Simulation summary

[r2SCAN+rVV10] a-C-H (50 at.% H, balance C, density 2.273 g/cm³) (remark: a learned potential made the glass; the glass is under strong stress): hydrostatic pressure = 31.5 GPa
[r2SCAN+rVV10] amorphous B55C28N17 at 2.530 g/cm³ (remark: a learned potential made the glass): hydrostatic pressure = 1.8 GPa
[r2SCAN+rVV10] amorphous B44Si34C22 at 2.098 g/cm³ (remark: a learned potential made the glass; the alloy has partly unmixed): hydrostatic pressure = -7.5 GPa